Simulation summary

Q: What does HISS give for InSb-I?
A: The volume of the unit cell (8 atoms) is 274.9 Å³.

Task: estimate the PBE result for TiVSi2 (R-3m).
Answer: unit-cell volume (hexagonal axes, Z = 3) 186.7 Å³

Task: estimate the rVV10 result for rhombohedral Pt3NiO8 (R-3m).
Answer: unit-cell volume (hexagonal axes, 36 atoms) 427.8 Å³

Q: What does PET-OMAD-S (machine-learned potential) give for tetragonal Ta3W2C5 (I4/mmm)?
A: The cell volume (20 atoms) is 213.6 Å³ and the volume per atom is 10.68 Å³.